First-principles data

Within r2SCAN+rVV10 shifted to the HSE06 gap, monoclinic Ba₃Nb₂S₉ (space group P2₁/c, No. 14) is found to have a static index of refraction (electronic only) of 2.66, an ε_∞ of 7.05, a refractive index n (λ = 589 nm) of 3.02, a long-wavelength Δn of 0.161, a birefringence Δn at 589 nm of 0.236 and an optical absorption edge at 1 μm⁻¹ (direct transitions only) of 2.39 eV.
Within r2SCAN+rVV10 shifted to the HSE06 gap, orthorhombic KPaS₄Y (space group Imma, No. 74) is found to have a static index of refraction (electronic only) of 2.12, an ε_∞ of 4.47, a refractive index n (λ = 589 nm) of 2.22, a long-wavelength Δn of 0.067, a birefringence Δn at 589 nm of 0.200 and an optical absorption edge at 1 μm⁻¹ (direct transitions only) of 1.90 eV.
triclinic CaO₂₀P₄V₄ (space group P1̄, No. 2) was studied in r2SCAN+U shifted to the HSE06 gap, where its static index of refraction (electronic only) equals 2.33, its ε_∞ equals 5.43, its refractive index n (λ = 589 nm) equals 1.93, its long-wavelength Δn equals 0.641, its birefringence Δn at 589 nm equals 1.767 and its optical absorption edge at 1 μm⁻¹ (direct transitions only) equals 1.67 eV.
Within r2SCAN shifted to the HSE06 gap, AuSiAs (space group C2) is found to have a static index of refraction (electronic only) of 4.25, an ε_∞ of 18.0, a refractive index n (λ = 589 nm) of 4.94, a long-wavelength Δn of 1.026, a birefringence Δn at 589 nm of 1.345 and an optical absorption edge at 1 μm⁻¹ (direct transitions only) of 1.16 eV.
ScTiRuO6 (space group P-31c) was studied in r2SCAN shifted to the HSE06 gap, where its static index of refraction (electronic only) equals 2.50, its ε_∞ equals 6.27, its refractive index n (λ = 589 nm) equals 2.74, its long-wavelength Δn equals 0.203, its birefringence Δn at 589 nm equals 0.260 and its optical absorption edge at 1 μm⁻¹ (direct transitions only) equals 2.54 eV.
Bi2NiZrO6 (space group P21/c) was studied in r2SCAN+U shifted to the HSE06 gap, where its static index of refraction (electronic only) equals 2.41, its ε_∞ equals 5.82, its refractive index n (λ = 589 nm) equals 2.51, its long-wavelength Δn equals 0.043, its birefringence Δn at 589 nm equals 0.047 and its V_d equals 20.
Within r2SCAN shifted to the HSE06 gap, tetragonal Ag₂P₂Si (space group I4̄2d, No. 122) is found to have a static index of refraction (electronic only) of 3.46, an ε_∞ of 12.0, a refractive index n (λ = 589 nm) of 4.22, a long-wavelength Δn of 0.032, a birefringence Δn at 589 nm of 0.053 and an optical absorption edge at 1 μm⁻¹ (direct transitions only) of 2.01 eV.
monoclinic MnNa₂Pa₂Se₆ (space group C2/m, No. 12) was studied in r2SCAN+rVV10 shifted to the HSE06 gap, where its static index of refraction (electronic only) equals 2.38, its ε_∞ equals 5.66, its refractive index n (λ = 589 nm) equals 2.44, its long-wavelength Δn equals 0.239 and its optical absorption edge at 1 μm⁻¹ (direct transitions only) equals 1.95 eV.
Within r2SCAN shifted to the HSE06 gap, PdHfF6 (space group Fm-3m) is found to have a static index of refraction (electronic only) of 1.48, an ε_∞ of 2.20, a refractive index n (λ = 589 nm) of 1.50, a V_d of 38, an optical absorption edge at 1 μm⁻¹ (direct transitions only) of 4.64 eV and a calculated absorption edge offset above E_g of 0.00 eV.
Within r2SCAN+U shifted to the HSE06 gap, rhombohedral AuCrO₂ (space group R3̄m, No. 166) is found to have a static index of refraction (electronic only) of 2.82, an ε_∞ of 7.96, a refractive index n (λ = 589 nm) of 3.16, a long-wavelength Δn of 0.378, a birefringence Δn at 589 nm of 0.623 and an optical absorption edge at 1 μm⁻¹ (direct transitions only) of 2.79 eV.
Within r2SCAN+rVV10 shifted to the HSE06 gap, monoclinic Br₂I₄Rb₂Re (space group C2/m, No. 12) is found to have a static index of refraction (electronic only) of 2.16, an ε_∞ of 4.65, a refractive index n (λ = 589 nm) of 2.38, a long-wavelength Δn of 0.123, a birefringence Δn at 589 nm of 0.220 and an optical absorption edge at 1 μm⁻¹ (direct transitions only) of 2.52 eV.
monoclinic O₁₂P₂SeZr₂ (space group Cc, No. 9) was studied in r2SCAN shifted to the HSE06 gap, where its static index of refraction (electronic only) equals 1.66, its ε_∞ equals 2.75, its refractive index n (λ = 589 nm) equals 1.68, its long-wavelength Δn equals 0.019, its birefringence Δn at 589 nm equals 0.021 and its V_d equals 44.
monoclinic Cl₅Na₂Ni (space group P2₁/m, No. 11) was studied in r2SCAN+U+rVV10 shifted to the HSE06 gap, where its static index of refraction (electronic only) equals 2.04, its ε_∞ equals 4.17, its refractive index n (λ = 589 nm) equals 1.79, its long-wavelength Δn equals 0.513, its birefringence Δn at 589 nm equals 0.200 and its optical absorption edge at 1 μm⁻¹ (direct transitions only) equals 1.59 eV.
Within r2SCAN+rVV10 shifted to the HSE06 gap, C24H32Lu2O22 (space group P-1) is found to have a static index of refraction (electronic only) of 1.72, an ε_∞ of 2.95, a refractive index n (λ = 589 nm) of 1.76, a long-wavelength Δn of 0.279, a birefringence Δn at 589 nm of 0.329 and a V_d of 22.
orthorhombic N₃NbSr₂ (space group Cmc2₁, No. 36) was studied in r2SCAN shifted to the HSE06 gap, where its static index of refraction (electronic only) equals 2.28, its ε_∞ equals 5.21, its refractive index n (λ = 589 nm) equals 2.39, its long-wavelength Δn equals 0.088, its birefringence Δn at 589 nm equals 0.098 and its V_d equals 15.
Within r2SCAN shifted to the HSE06 gap, tetragonal Am₂Be₂O₇Si (space group P4̄2₁m, No. 113) is found to have a static index of refraction (electronic only) of 1.87, an ε_∞ of 3.50, a refractive index n (λ = 589 nm) of 1.91, a long-wavelength Δn of 0.068, a birefringence Δn at 589 nm of 0.088 and a V_d of 28.